First-principles data

According to r2SCAN+rVV10, PtIn2I8 (space group C2/m) has a calculated smallest same-k valence-to-conduction gap with SOC of 1.67 eV.
According to DFT (r2SCAN), Hf(SO4)2 (hafnium sulfate) (space group Pnma) has a calculated smallest same-k valence-to-conduction gap with SOC of 4.96 eV.